- tetragonal Al14V in P42/mnm: r2SCAN reflectance at a wavelength of 450 nm 81 %, reflectance at a wavelength of 550 nm 78 %, reflectance at a wavelength of 633 nm 78 %, reflectance at a wavelength of 650 nm 77 %
- Tb5Si3B in P63/mcm: r2SCAN shortest Tb–B bond length 2.60 angstrom, shortest Tb–Si bond length 2.99 angstrom
- (101)-oriented tetragonal SnHg2SiP4 surface in I-4, terminated by a half-occupied layer of P over Hg, from the bulk band edges: r2SCAN VBM depth below vacuum 5.6 eV
- tetragonal NiRhLu2 in P4/mmm: HSE06 (remark: without LO-TO splitting) highest Γ-point phonon frequency 156 cm-1
- tetragonal Ag2SrSi2 in I4/mmm, valence-band holes: r2SCAN + spin-orbit coupling (remark: The undoped crystal's own electrons and holes change the coefficient by 10 μV/K or more up to 10²⁰ per cm³ at 300 K, up to 10²¹ at 600 K and up to 10²¹ at 900 K, and the second set's often at heavier doping and lower temperature too. Those values hang on the overlap, and on giving electrons and holes the same relaxation time. r2SCAN can close a real gap) maximum power factor divided by relaxation time at 900 K 0.058 ×10¹⁰ W/(m K² s)
- RbCuPu2Se4 in Cmcm: r2SCAN+rVV10 absolute value of the spin moment μ_S at the Pu site (SOC included) 4.63 Bohr magnetons
- monoclinic W3Nb2Ta in P2/m: PBEsol electronic DOS in a window of about ±0.4 eV centered on the Fermi energy 0.734 states/eV per atom, highest Gamma-point phonon wavenumber of the calculated cell 270.6 cm-1
- tetragonal CrMg30SrO32 in P4/mmm: r2SCAN+U ΔE_hull 59 meV/atom, density 3.72 g/cm^3
- NiIr4 in R-3m: r2SCAN + spin-orbit coupling total spin magnetisation (μ₀M_spin) 0.13 T
- P63/m Sr3GaN3(0001) on Pmn21 Ag3AsS4(010): r2SCAN+rVV10 separation work 1.19 J/m^2, shortest nearest-neighbor distance across the interface 1.76 angstrom, interface dipole (ID) -2.47 eV
- monoclinic Mn2Ac2S5 in C2/m: r2SCAN separation of the two highest valence bands in the VBM spin channel 0.06 eV
- hexagonal WHf2C3 in P63/mmc: r2SCAN rigidity modulus 216 GPa, Young's modulus 520 GPa
- (10-10)-oriented MAX-phase GaTa2C surface, terminated by a half-occupied layer of C over Ta2Ga: r2SCAN outward displacement of the outermost C atoms relative to the slab centre -0.13 angstrom
- D019 Co3Nb: r2SCAN orbital-resolved DOS at E_F for Nb 4d (eV⁻¹ per Nb atom) 0.38, orbital-resolved DOS at E_F for Co 3d (eV⁻¹ per Co atom) 0.59
- CaGa2Se2Te2 in Cccm, +1.2% biaxial strain in the (001) plane: r2SCAN electron effective mass 0.35 m_e
- LiLa4NiO8 in Cmmm, (131) surface, ending in half a plane of O over 2 La: r2SCAN+U on-site magnetic moment μ of the outermost Ni atoms 0.93 Bohr magnetons
- tetragonal Nb3Sr2Li2O10 in I4/mmm: r2SCAN+rVV10 formation enthalpy -3.0 eV per atom
- monoclinic GaIn7S8 in Cm: LDA (remark: doubtful: it includes the strain energy of another functional's geometry) formation enthalpy -0.6 eV per atom
- A15 AlNb3 in Pm-3n: PBE cell parameter a 5.196 angstrom [measured: a = 5.187 Å (Cr3Si type, as cast)]
- orthorhombic Al2La5 in Ibam: r2SCAN L* (CIELAB colour) 85, a* -2, CIE b* 2, CIELAB chroma C* 2
- tetragonal InZn3Zr4 in P4/mmm: r2SCAN average interband ε₂ between 800 and 2500 nm 33
- K2PbSnS4 in Pmn21: r2SCAN+rVV10 ΔE_hull 74 meV/atom, cohesive energy 3.51 eV per atom, density 3.41 g/cm^3, spin-orbit-corrected formation energy per atom -0.894 eV per atom
- (010)-oriented orthorhombic GaCuO2 surface in Pna21, terminated by O over CuGa, from the bulk band edges: HSE06 VBM depth below vacuum 6.7 eV
- Sr2GeO4 in P21/c, V on Ge's site, in the growth that favours it most: r2SCAN with HSE06 band edges defect formation energy of the +1 charge state for E_F at the valence band edge -3.56 eV, defect formation energy of the 0 charge state for E_F at the valence band edge 0.39 eV, defect formation energy of the -1 charge state for E_F at the valence band edge 5.22 eV
- SrBiO2Br in Cmcm, at 300 K: r2SCAN heat-carrier mean free path (median) 16 nm, thermal-conductivity-weighted median phonon group velocity 1.9 km/s, median phonon scattering time for heat-carrying modes 9.1 ps
- tetragonal InRh3V2 in P4/mmm: r2SCAN + spin-orbit coupling m_orb(V) for M ∥ c 0.006 Bohr magnetons
- MgGaSiN3 in Cc, -1% biaxial strain in the (001) plane: SevenNet-l3i5 (machine-learned potential) total energy per atom referenced to zero strain 2.685 meV/atom, mean in-plane normal stress in the tension-positive convention -3.927 GPa
- Pd3PtCu4 in P4/mmm: r2SCAN bare conduction-electron plasma energy E_p 6.31 eV, lowest bare plasma energy over all polarisations 5.72 eV, plasmonic FOM (−Re ε/Im ε) at 633 nm 0.53, α_s (opaque sample) 33 %, VLT (10 nm film) 29 %, spectral width of the hyperbolic regime 0.00 eV
- orthorhombic PaCsTeO6 in Imma: r2SCAN ΔE_hull 0.0 meV/atom, cohesive energy 5.34 eV per atom, density 6.09 g/cm^3, spin-orbit-corrected formation energy per atom -2.411 eV per atom
- cubic Mn4Be3Si3O12S in P-43n: r2SCAN formation enthalpy -2.6 eV per atom
- monoclinic Ta2Ag3Cs3S8 in C2: r2SCAN+rVV10 m_e* (DOS) 1.3 m_e, electron effective density of states (Nc) at 300 K 3.7e+19 cm⁻³, CB1–CB2 separation 0.20 eV, hole effective mass 2.2 m_e, hole density-of-states effective mass 4.7 m_e, N_v at 300 K 2.6e+20 cm⁻³
- a-Si–Zr–O–N (34 at.% Si, 1.8 at.% Zr, 49.4 at.% O and 14.8 at.% N): r2SCAN+rVV10 (remark: a learned potential made the glass) harmonic vibrational heat capacity per unit mass at 100 K 0.222 kJ/(kg K), harmonic vibrational heat capacity per unit mass at 150 K 0.367 kJ/(kg K), harmonic vibrational heat capacity per unit mass at 200 K 0.492 kJ/(kg K), harmonic vibrational heat capacity per unit mass at 250 K 0.599 kJ/(kg K), harmonic vibrational heat capacity per unit mass at 300 K 0.689 kJ/(kg K), harmonic vibrational heat capacity per unit mass at 400 K 0.826 kJ/(kg K)